Al2BaGaMg (Imm2, No. 44) was studied in r2SCAN meta-GGA, where its quadrupole coupling size (Mg) equals 5.59 MHz, its highest NQR line (Mg) equals 1.66 MHz, its field gradient Vzz (Ga) equals 1.89 ×10²¹ V/m², its field gradient's asymmetry (Ga) equals 0.95, its quadrupole coupling size (Ga) equals 7.82 MHz and its highest NQR line (Ga) equals 4.46 MHz.
Substitutional Sb on the S site in C2F4S2 (Pbca, No. 61) was studied in r2SCAN+rVV10, against HSE06's band edges (remark: relaxed again to a volume 10% smaller than its try's), where its defect's donor level, below the conduction-band bottom equals 3.66 eV, its defect's acceptor level, above the valence-band top equals 3.80 eV, its defect's deepest level, from the nearer band edge equals 0.90 eV, its peak of the defect's emission equals 3.38 eV and its defect's classical barrier to capture equals 6.83 eV.